Simulation summary

LaCu3AlTc3O12 (#148), element: Tc
functional: PBEsol+U+V
average linear-response Hubbard U: 4.80 eV
average metal–ligand intersite Hubbard V from linear response: 1.06 eV
d-projected weight at the valence-band maximum (VBM) within PBEsol+U+V: 36 %